{"compound": "CdPb₃Se₂Te₂", "space_group": "R3m", "method": "HSE06 hybrid DFT", "wavenumber of the lowest-lying optical phonon at the Brillouin zone centre (negative if imaginary) [1/cm]": 27.83}
{"compound": "Au₃Nb", "space_group": "P4/nmm", "system": "same cell size and shape as VAu₃", "method": "MACE-MPA-0 (machine-learned potential)", "remark": "doubtful: it relaxed to a cell whose proportions differ from the given one's by over 8%", "wavenumber of the lowest-lying optical phonon at the Brillouin zone centre (negative if imaginary) [1/cm]": 47.27}
{"compound": "Nb₇Ta₂", "space_group": "C2/m", "method": "DFT (PBEsol)", "wavenumber of the lowest-lying optical phonon at the Brillouin zone centre (negative if imaginary) [1/cm]": 79.22}
{"compound": "AsNa₃Sb₂Sr₃", "space_group": "P6̄2m", "system": "1.5 GPa", "method": "DFT (PBEsol)", "wavenumber of the lowest-lying optical phonon at the Brillouin zone centre (negative if imaginary) [1/cm]": 88.53}
{"compound": "Br₂I₂MoO", "space_group": "C2/m", "method": "rVV10", "wavenumber of the lowest-lying optical phonon at the Brillouin zone centre (negative if imaginary) [1/cm]": -57.12}
{"compound": "O₆Si₂Zr", "space_group": "P3̄1m", "method": "PET-MAD-S 1.6 (machine-learned potential)", "wavenumber of the lowest-lying optical phonon at the Brillouin zone centre (negative if imaginary) [1/cm]": 206.8, "isotropic average of the lattice thermal conductivity tensor at 300 K [W/mK]": 19.16, "lattice thermal conductivity κ⊥ (normal to c) at 300 K [W/mK]": 21.29, "lattice thermal conductivity κL along c at 300 K [W/mK]": 14.92, "orientation-averaged phonon thermal conductivity at 300 K for isotopically pure material [W/mK]": 19.70}
{"compound": "Sr2Ta2O7", "space_group": "Cmcm", "system": "at 15 GPa", "method": "r2SCAN meta-GGA", "wavenumber of the lowest-lying optical phonon at the Brillouin zone centre (negative if imaginary) [1/cm]": -106.2, "⟨ε∞⟩": 4.257, "isotropically averaged refractive index n(λ → ∞)": 2.063}
{"compound": "CsCl-type LiPd", "space_group": "Pm-3m", "system": "+2% biaxial strain in the (111) plane", "method": "PET-MAD-S 1.6 (machine-learned potential)", "wavenumber of the lowest-lying optical phonon at the Brillouin zone centre (negative if imaginary) [1/cm]": 352.4}